Simulation summary

Zr4N (Cmce), neutral N vacancy
functional: DFT (r2SCAN)
energy of a vacancy of the most electronegative element: 4.31 eV
change of the net moment by a vacancy: 0.00 μB